Simulation summary

## Ni2Co4Fe in R3m, -0.5% biaxial strain in the (0001) plane
PBEsol results
calculated E_gap: 0.00 eV

## Sn4FeMg in I4/mcm
r2SCAN results
unsigned on-site spin magnetic moment (Fe, w/ SOC): 2.45 Bohr magnetons

## Au2La5N2 in Ima2
r²SCAN+rVV10 results
bulk resistivity times mean free path along the axis where the product is largest: 63.4 ×10⁻¹⁶ Ω m²

## CoZn3N in P4/mmm, +1% uniaxial strain along [001]
r2SCAN results
remark: without LO-TO splitting
highest Γ-point phonon frequency: 693 cm^-1

## Pu2PaNa3N6 in C2/m
HSE06 results
calculated E_gap: 1.37 eV

## Fe4OF6 in P42/nmc
HSE06 results
calculated E_gap: 3.11 eV

## VFe5 in Cmmm
PET-OMat-S (machine-learned potential) results
lowest q = 0 optical phonon frequency ν_opt (minus sign if imaginary): 148.1 cm^-1

## Ca3Ta3MoN8 in R-3m
r2SCAN results
net magnetization: 0.00 μB per atom

## ZnPuF6·3H2O in C2/c
r2SCAN results
electron effective mass at 2° from the c axis: 27 m_0

## Ga6AlInAs6Sb2 in Pm
HSE06 results
median energy of optical transitions: 4.430 eV

## MoTiS3 in P21/m
r²SCAN, with independent particles results
extinction coefficient κ of the film at a wavelength of 365 nm: 1.61
film refractive index at 365 nm: 3.09

## InO in I4/mmm, +2% biaxial strain in the (001) plane
r²SCANh results
calculated E_gap: 1.32 eV

## Sn(SO4)(SeO4) in P-3, (0001) surface
HSE06, as a correction to r²SCAN+rVV10 results
surface ionisation energy calculated with HSE06: 10.74 eV
HSE06 electron affinity of the most stable surface: 6.27 eV

## GaInNiO4 in Imma
r²SCAN+U shifted to the HSE06 gap results
RI (long-wavelength limit): 1.97
electronic dielectric constant: 3.87
index of refraction at 589 nm: 2.01
long-wavelength birefringence: 0.028
double refraction for 589 nm light: 0.029
Abbe number V_d: 29

## SnCs2Cl3Br in I4mm
HSE06 results
calculated E_gap: 2.18 eV

## PaPb2K3S6 in C2/m
r²SCAN+rVV10 results
rms vibrational amplitude of potassium along a single axis at T = 298 K: 0.136 angstrom
rms vibrational amplitude of lead along a single axis at T = 298 K: 0.119 angstrom
rms vibrational amplitude of protactinium along a single axis at T = 298 K: 0.086 angstrom
rms vibrational amplitude of sulfur along a single axis at T = 298 K: 0.110 angstrom